Crystal  Symmetry  System  Method  Surface energy γ [J m⁻²]
Sc2O2Se  P-3m1  (01-11) surface  DFT (r2SCAN)  0.64
hexagonal antiperovskite Ba₃SbN(112̄0)  -  Ba termination above BaSbN  r2SCAN+rVV10  0.69